First-principles data

crystal, space group, method, heat capacity Cv at 50 K [J/(mol K)], heat capacity Cv at 100 K [J/(mol K)], heat capacity Cv at 200 K [J/(mol K)], heat capacity Cv at 298 K [J/(mol K)], heat capacity Cv at 600 K [J/(mol K)], heat capacity Cv at 1000 K [J/(mol K)]
Cu2InAlSe2S2, "C2, #5", r²SCAN, 61.6, 116.8, 166.4, 183.2, 195.2, 197.6
Ca4SiP4, P42/nmc, r²SCAN, 39.6, 114.3, 180.0, 201.6, 218.7, 222.3
AgNiF3, Pnma, r²SCAN+U, 30.0, 63.5, 98.0, 110.5, 121.0, 123.5
Ba2MnTaO6, "I4/mmm, #139", r²SCAN+U, 39, 97, 170, 203, 235, 244
Mo3Al8, "C2/m, #12", r²SCAN, 21, 98, 199, 235, 264, 271
CdZnGe2As4, "I-4, #82", r²SCAN, 62.4, 125.6, 174.4, 187.2, 196.0, 198.4
CaIn2, "P63/mmc, #194", r²SCAN, 32.7, 57.9, 69.9, 72.6, 74.1, 74.7
La3PtO7, "Cmcm, #63", r²SCAN, 50, 109, 190, 228, 261, 270
C40 NbGe2, -, r²SCAN, 15.3, 44.7, 64.8, 70.2, 73.5, 74.4
CaYMo2O8, "I-4, #82", r²SCAN+U, 36, 102, 184, 227, 275, 290
BaCrSe2F, "P21/m, #11", r²SCAN, 40.5, 79.0, 107.5, 116.0, 122.5, 124.0
InGaAl2O6, "C2/c, #15", r²SCAN, 22, 61, 130, 174, 225, 240
SrAsO3, "P1, #1", r²SCAN, 26.0, 52.5, 82.0, 97.0, 115.5, 121.0
IrSbP, P21/c, r²SCAN, 14.1, 37.5, 59.1, 66.6, 72.6, 74.1
LaMnO4, I41/amd, r²SCAN+U, 22.2, 56.4, 95.4, 114.6, 138.0, 145.2
Cd2OSe, "Pnma, #62", r²SCAN, 39.6, 64.0, 84.0, 91.6, 97.6, 98.8